DFT (r2SCAN) run on ScP [F-43m] finished: cell volume (Z = 4) = 207.7 Å³
PET-OMAD-S+D3(BJ) (machine-learned potential) run on Ga7AlIn4P6As6 [P1] finished: unit cell volume (Z = 1) = 538.3 Å³